{"formula": "Y3GeS2", "sg": "Immm", "xc": "r2SCAN meta-GGA", "mean atomic volume [Å3/atom]": 22.7}
{"formula": "Ga4SiO8", "sg": "C2/m", "case": "positive charge carriers (holes)", "xc": "HSE06+SOC", "remark": "The holes are so heavy that they may hop rather than move in bands, which the calculation assumes", "Seebeck coefficient α for a doping density of 1e+18/cm³ at room temperature [uV/K]": 719, "Seebeck coefficient α for a doping density of 1e+19/cm³ at room temperature [uV/K]": 521, "Seebeck coefficient α for a doping density of 1e+20/cm³ at room temperature [uV/K]": 323, "Seebeck coefficient α for a doping density of 1e+21/cm³ at room temperature [uV/K]": 129}
{"formula": "Y3CP", "sg": "Cmcm", "xc": "r2SCAN meta-GGA", "elastic tensor component C44 [GPa]": 47.1, "elastic tensor component C55 [GPa]": 63.7, "elastic tensor component C66 [GPa]": 74.2}
{"formula": "PtTe", "sg": "R-3m", "case": "dilute Cu solute", "xc": "r2SCAN+rVV10", "remark": "it replaces Pt", "enthalpy of solution at saturation [eV]": 1.23, "solute relaxation volume [Å³ per solute atom]": -1.5}
{"formula": "ZrPb2O6", "sg": "Pnnm", "xc": "HSE06 hybrid DFT", "magnetization M [μB/atom]": 0.00}
{"formula": "PdLiCl4", "sg": "P2_1/c", "xc": "HSE06 hybrid DFT", "calculated electronic band gap [eV]": 1.97}
{"formula": "C4H16Cl4FeN2", "sg": "P2_1/c", "case": "under 1.5 GPa", "xc": "HSE06+D3(BJ)", "largest local magnetic moment (spin contribution) [μ_B]": 3.589}
{"formula": "Zr3RuZn2", "sg": "P-3m1", "xc": "r2SCAN meta-GGA", "unscreened plasma frequency [eV]": 2.01, "root-mean-square Fermi velocity [×10⁵ m/s]": 2.65, "product of electrical resistivity ρ and carrier mean free path λ [×10⁻¹⁶ Ω m²]": 36.1, "ħω_p,min [eV]": 1.66, "maximum plasma frequency [eV]": 2.16, "figure of merit ρλ along the optimal transport axis [×10⁻¹⁶ Ω m²]": 32.1}
{"formula": "Cu2PbGeS4", "sg": "I-42m", "xc": "r2SCAN meta-GGA", "calculated electronic band gap [eV]": 1.28, "experiment": "Cu2PbGeS4 (trigonal): band gap = 1.55 eV"}
{"formula": "Fm-3m CaF2(111) on P4bm Ba2TiSi2O8(100)", "xc": "r2SCAN+rVV10", "separation work [J/m²]": 0.508, "closest atomic contact across the interface [Å]": 2.24, "interfacial dipole energy [eV]": 0.235}
{"formula": "YAl3O6", "sg": "C2/c", "xc": "r2SCAN meta-GGA", "electron DOS mass m_de [m0]": 0.52, "effective density of states at the conduction band edge at room temperature [per cm³]": 9.4e+18, "ΔE to next CB [eV]": 1.03, "hole mass [m0]": 3.1, "hole DOS mass m_dh [m0]": 4.2, "N_V (300 K) [per cm³]": 2.1e+20}
{"formula": "RhSr3O5", "sg": "Pnnm", "xc": "r2SCAN meta-GGA", "remark": "the magnetic order is undecided", "maximum local magnetic moment [μ_B]": 0.51, "net magnetization [T]": 0.09, "modulus of the electron spin polarization P(E_F) [%]": 100, "min(E_non-FM) − E_FM [meV per magnetic atom]": 0.0}
{"formula": "H-type La2Si2O7", "sg": "P-1", "case": "O vacancy, site 2i at 0.06 0.98 0.15", "xc": "DD-RSH-CAM", "remark": "further charges may be stable", "(1-/2-) thermodynamic transition level above the valence band edge [eV]": 7.64, "(1-/2-) thermodynamic transition level below the conduction band edge [eV]": 0.92}
{"formula": "Ni3ZnMgO8", "sg": "R3m", "xc": "r2SCAN+U", "calculated minimum direct band gap [eV]": 0.50}
{"formula": "Tl2PbFeBr6", "sg": "P-1", "xc": "r2SCAN+U+rVV10", "spacing between the uppermost valence band and the next one of like spin [eV]": 0.00}
{"formula": "La3GeN", "sg": "P4/mbm", "xc": "r2SCAN+rVV10", "ρλ figure of merit along the worst transport axis [×10⁻¹⁶ Ω m²]": 24.7, "spin polarization P of the electric current [%]": -2}
{"formula": "Sn2CdMgP4", "sg": "I-4", "xc": "r2SCAN and r2SCAN+rVV10", "remark": "signs depend on the cell's orientation", "ionic contribution to the clamped EO tensor element r63 [pm/V]": 0.49, "ionic contribution to the clamped EO tensor element r41 [pm/V]": 0.41, "ionic contribution to the clamped EO tensor element r13 [pm/V]": 0.00, "ionic contribution to the clamped EO tensor element r51 [pm/V]": 0.01}
{"formula": "RhAlO3", "sg": "P6_3/mmc", "case": "positive charge carriers (holes)", "xc": "r2SCAN+SOC", "remark": "The holes are so heavy that they may hop rather than move in bands, which the calculation assumes", "Seebeck coefficient α for a doping density of 1e+18/cm³ at room temperature [uV/K]": 830, "Seebeck coefficient α for a doping density of 1e+19/cm³ at room temperature [uV/K]": 632, "Seebeck coefficient α for a doping density of 1e+20/cm³ at room temperature [uV/K]": 434, "Seebeck coefficient α for a doping density of 1e+21/cm³ at room temperature [uV/K]": 237}
{"formula": "Os2CeB2", "sg": "Fddd", "xc": "r2SCAN meta-GGA", "unscreened plasma frequency [eV]": 2.47, "root-mean-square Fermi velocity [×10⁵ m/s]": 1.91, "product of electrical resistivity ρ and carrier mean free path λ [×10⁻¹⁶ Ω m²]": 21.6, "ħω_p,min [eV]": 1.90, "maximum plasma frequency [eV]": 3.02, "figure of merit ρλ along the optimal transport axis [×10⁻¹⁶ Ω m²]": 17.6}
{"formula": "V6InAl", "sg": "Pm-3", "xc": "r2SCAN meta-GGA", "volume dependence of the magnetic moment, ∂ln m/∂ln V": 2.52, "bulk modulus of elasticity [GPa]": 117}
{"formula": "Hg2Sn2SSeTe2", "sg": "R3m", "xc": "PET-OMat-S (machine-learned potential)", "mean atomic volume [Å3/atom]": 27.8}
{"formula": "sodium hexafluorotitanate", "sg": "P-62m", "xc": "DFT (PBEsol)", "remark": "doubtful", "reciprocal of the direction-averaged inverse hole effective mass [m0]": 5.874}
{"formula": "tungsten trioxide(001) surface", "sg": "P2_1/c", "xc": "r2SCAN+U", "surface IP [eV]": 8.08}
{"formula": "Bi2Ga2Au5", "sg": "P-1", "xc": "r2SCAN meta-GGA", "Bi 6s PDOS per atom integrated over occupied states": 1.9, "occupied Bi 6s band centre relative to E_F [eV]": -10.98, "Bi 6p PDOS per atom integrated over occupied states": 3.1, "occupied Bi 6p band centre relative to E_F [eV]": -2.83}